PET-MAD-S 1.6 (machine-learned potential) predicts that Mg4Zn2In (R-3m) has a volume per atom of 20.6 Å3/atom.
r2SCAN gives YInSn2 (I4/mmm) a calculated fundamental gap including spin–orbit effects of 0.00 eV.
HSE06 gives nickel diarsenate (P1) a largest unsigned sphere-projected magnetic moment among nickel sites of 1.74 μ_B.
HSE06 with spin–orbit coupling gives electrons as charge carriers in ullmannite-type BiIrSe a Seebeck coefficient at 600 K and a carrier concentration of 1e+18 cm⁻³ of -634 μV/K, a Seebeck coefficient at 600 K and a carrier concentration of 1e+19 cm⁻³ of -438 μV/K, a Seebeck coefficient at 600 K and a carrier concentration of 1e+20 cm⁻³ of -253 μV/K and a Seebeck coefficient at 600 K and a carrier concentration of 1e+21 cm⁻³ of -122 μV/K.